Simulation summary

| compound | space group | method | result |
|---|---|---|---|
| Sc4Sb2AsTe | Cmmm | DFT-HSE06 | volume of the conventional unit cell (Z = 2) 383.3 Å³ |
| VO | Amm2 | r2SCAN+U | volume of the conventional unit cell 240.2 Å³; number of formula units Z 12 |
| CoNiRuSi6 | Imm2 | PET-OMat-S (machine-learned potential) | volume of the conventional unit cell (Z = 2) 248.9 Å³ |
| BaSnF6 | R-3 | DFT-PBEsol | volume of the conventional unit cell (hexagonal axes, 24 atoms) 522.2 Å³ |
| Ir2GaSn | P-6m2 | DFT-r2SCAN | volume of the conventional unit cell 71.55 Å³; number of atoms in the cell 4 |
| Sr4FeSe5 | C2/m | DFT-r2SCAN | volume of the conventional unit cell 1165 Å³; number of formula units Z 4; volume per atom 29.13 Å³ |
| La7Ir5 | C2/m | DFT-r2SCAN | volume of the conventional unit cell (Z = 2) 671.3 Å³ |
| Ba3Ti2ZrO9 | Cmmm | DFT-PBE | volume of the conventional unit cell 411.3 Å³; number of formula units Z 2 |
| Ni6In2N | Fm-3m | DFT-r2SCAN | volume of the conventional unit cell 427.1 Å³; number of atoms in the cell 36 |
| Ti3GaN4 | Pm-3m | DFT-PBEsol | volume of the conventional unit cell 75.60 Å³; number of formula units Z 1 |
| BaBeO2 | Cmcm | DFT-r2SCAN | volume of the conventional unit cell (Z = 4) 301.0 Å³; volume per atom 18.81 Å³ |
| K2HfS2F2 | Pbam | r2SCAN+rVV10 | volume of the conventional unit cell (Z = 2) 300.9 Å³ |